According to hybrid DFT (HSE06), Pd4AuIn (C2/m, #12) (3 GPa) has a calculated energy gap of 0.00 eV.

At the DD-r2SCANH level, Li2MnCl4 (I-4, #82) (↑↑ spin arrangement) shows a calculated energy gap of 7.83 eV.

At the hybrid DFT (HSE06) level, TmBi2O4Br (P4/mmm, #123) (remark: 4f levels left out) shows a calculated energy gap of 2.37 eV.

At the hybrid DFT (HSE06) level, KRaY(BO3)2 (R3m, #160) shows a calculated energy gap of 5.56 eV.

According to hybrid DFT (HSE06), BaSrAu2As2 (P-3m1, #164) has a calculated energy gap of 0.00 eV.

According to DFT (r2SCAN), LiSr2NS (P4/mmm, #123) has a calculated energy gap of 0.59 eV.

According to hybrid DFT (HSE06), Ni3OF5 (P1, #1) has a calculated energy gap of 2.86 eV.

According to GW (G₀W₀@r2SCAN), BaK2GeSSe3 (P1, #1) has a calculated energy gap of 3.72 eV.

According to r2SCAN+rVV10, Rb2TbSbTe4 (P2/m, #10) (remark: 4f levels left out) has a calculated energy gap of 1.49 eV.

According to DFT-PBEsol, Pd3Si4 (C2/m, #12) (biaxially strained by +2% in the (001) plane, cell otherwise fixed) has a calculated energy gap of 0.00 eV.

Measurements on GdSi2 (phase not stated) find a band gap of 0 eV (metallic, no gap). According to DFT (r2SCAN), GdSi2 (I4_1/amd, #141) has a calculated energy gap of 0.00 eV.

According to hybrid DFT (HSE06), AcHSe (P6_3/mmc, #194) has a calculated energy gap of 3.26 eV.